First-principles data

With r2SCAN meta-GGA, we obtain for CoNi2Pt4Cu (P4mm) a nearest neighbours (Ni–Pt) of 2.61 Å, a nearest neighbours (Co–Pt) of 2.62 Å and a nearest neighbours (Pt–Cu) of 2.65 Å.

Calculations on NiCaAs<sub>2</sub> (P4/nmm, no. 129) with r2SCAN meta-GGA yield a nearest neighbours (Ni–As) of 2.33 Å, a nearest neighbours (As–As) of 2.79 Å and a nearest neighbours (Ca–As) of 3.06 Å.

Calculations on LaCuP (P-6m2) with r2SCAN meta-GGA yield a nearest neighbours (Cu–P) of 2.33 Å and a nearest neighbours (La–P) of 3.16 Å.

Calculations on ZnAuBa<sub>2</sub>N (P2<sub>1</sub>/m, no. 11) with r2SCAN+rVV10 yield a nearest neighbours (Zn–N) of 1.92 Å, a nearest neighbours (Au–Zn) of 2.54 Å and a nearest neighbours (Ba–N) of 2.59 Å.

With r2SCAN meta-GGA, we obtain for Sn<sub>3</sub>LaBa (Cmcm, no. 63) a nearest neighbours (Sn–Sn) of 2.83 Å, a nearest neighbours (La–Sn) of 3.28 Å and a nearest neighbours (Ba–Sn) of 3.69 Å.

With r2SCAN+U, we obtain for FeMn<sub>2</sub>F<sub>6</sub> (P4<sub>2</sub>/mnm, no. 136) a nearest neighbours (Fe–F) of 2.03 Å and a nearest neighbours (Mn–F) of 2.09 Å.

With r2SCAN meta-GGA, we obtain for Rh<sub>6</sub>YSb<sub>4</sub> (P-6m2, no. 187) a nearest neighbours (Rh–Sb) of 2.56 Å and a nearest neighbours (Y–Sb) of 3.20 Å.

Calculations on RuMg<sub>2</sub>LaSr (P4/mmm, no. 123) with r2SCAN meta-GGA yield a nearest neighbours (La–Ru) of 2.54 Å, a nearest neighbours (Mg–Ru) of 2.69 Å and a nearest neighbours (Sr–Mg) of 3.70 Å.